| compound | case | method | remark | result |
|---|---|---|---|---|
| baddeleyite-type hafnium dioxide | C–Cu complex (C(O)–Cu(i)) | DFT-HSE06 | a level of C_O–Cu_i may be missing | metastable transition level above valence band (+3/+2) 2.42 eV; metastable transition level below conduction band (+3/+2) 3.27 eV; metastable transition level above valence band (+2/+1) 2.76 eV; metastable transition level below conduction band (+2/+1) 2.93 eV; metastable transition level above valence band (+1/0) 2.27 eV; metastable transition level below conduction band (+1/0) 3.42 eV |
| alpha-aluminium oxide | Ge–La complex (Ge(Al)–La(Al)) | DFT-HSE06 | - | metastable transition level above valence band (+1/0) 6.14 eV; metastable transition level below conduction band (+1/0) 1.97 eV; metastable transition level above valence band (0/-1) 5.11 eV; metastable transition level below conduction band (0/-1) 2.99 eV; metastable transition level above valence band (-1/-2) 7.55 eV; metastable transition level below conduction band (-1/-2) 0.55 eV |